[r²SCAN+rVV10] NiCu₂Al (space group P4/mmm): volume of the conventional unit cell (4 atoms) = 46.06 Å³, volume per atom = 11.52 Å³
[MACE-MPA-0+D3(BJ) (machine-learned potential)] Al₃NbO₇ (space group Pnma): volume of the conventional unit cell = 566.6 Å³, number of formula units Z = 4
[r²SCAN+D3(BJ)] TeS2 (space group C2): volume of the conventional unit cell (Z = 2) = 162.4 Å³
[SevenNet-l3i5 (machine-learned potential)] AgCu5Sn2 (space group Pmm2): volume of the conventional unit cell = 122.6 Å³, number of atoms in the cell = 8
[DFT (r2SCAN)] LiTlSe (space group Pnma): volume of the conventional unit cell (Z = 4) = 283.4 Å³
[DFT (r2SCAN)] Sc₂Ni₁₇C₃ (space group R3̄m): volume of the conventional unit cell (hexagonal axes) = 731.9 Å³, number of formula units Z = 3
[DFT (r2SCAN)] PbMgF6 (space group R-3): volume of the conventional unit cell (hexagonal axes) = 329.3 Å³, number of atoms in the cell = 24
[DFT (PBEsol)] Ta₃Nb₂Mo (space group Cmmm): volume of the conventional unit cell (12 atoms) = 205.2 Å³
[DFT (LDA)] PbSiO4 (space group Cmmm): volume of the conventional unit cell = 126.1 Å³, number of atoms in the cell = 12
[DFT (PBEsol)] TaV₂W₃ (space group P4/mmm): volume of the conventional unit cell (Z = 1) = 89.89 Å³
[vdW-DF3-opt2] V12GeAs3 (space group Fm-3): volume of the conventional unit cell (Z = 4) = 835.0 Å³
[DFT (r2SCAN)] TiMoRu₃Ir₃ (space group P4mm): volume of the conventional unit cell (8 atoms) = 114.1 Å³, volume per atom = 14.27 Å³
[r²SCAN+rVV10] AlB₃P₄ (space group P6̄m2): volume of the conventional unit cell = 150.0 Å³, number of atoms in the cell = 8
[DFT (LDA)] AlSiTe3 (space group P-31m): volume of the conventional unit cell (Z = 2) = 278.3 Å³
[r²SCAN+SOC] Si₅CSn₄ (space group P1): volume of the conventional unit cell (Z = 1) = 226.8 Å³, volume per atom = 22.68 Å³
[DFT (PBEsol)] Nb₂Ir₃Co₃ (space group P4̄m2): volume of the conventional unit cell (8 atoms) = 105.6 Å³